Simulation summary

[r2SCAN] hexagonal AlC2Ta2Zr(10-10) surface (P6_3/mmc, #194) (remark: on (10−10), O next to Ta, H to Al and Ta): E_ads(dissociated H2O, adjacent fragments, r2SCAN) = -1.97 eV
[r2SCAN] AlHf2N MAX phase(10-10) surface (remark: on (10−10), O next to Hf, H to Al and Hf): E_ads(dissociated H2O, adjacent fragments, r2SCAN) = -2.33 eV